[GFN1-xTB (tight binding)] TiRh7 (Fm-3m), +3% isotropic strain within the (001) plane: energy relative to the unstrained cell = 21.99 meV/atom, mean in-plane stress, positive in tension = 7.437 GPa
[r²SCAN+D3(BJ)-ATM] cubic BAs (F-43m), uniaxial [001] strain of -3%: energy relative to the unstrained cell = 10.21 meV/atom, uniaxial stress, positive in tension = -7.944 GPa
[optPBE-vdW] HgZnSSe (R3m), -1.5% biaxial strain in the (0001) plane, other dimensions held: energy relative to the unstrained cell = 4.377 meV/atom, mean in-plane stress, positive in tension = -1.757 GPa
[PET-OMat-S (machine-learned potential)] Ag3P11 (Cm), -4.5% equibiaxial strain in (001), other strain components zero: energy relative to the unstrained cell = 36.45 meV/atom, mean in-plane stress, positive in tension = -6.906 GPa